| Crystal | Space group | System | Method | Outer atoms move out from slab middle (O) [Å] |
|---|---|---|---|---|
| Na4SnO4 | P-1, no. 2 | (010) slab, O-terminated, with O and 2 Na beneath | r²SCAN | -0.17 |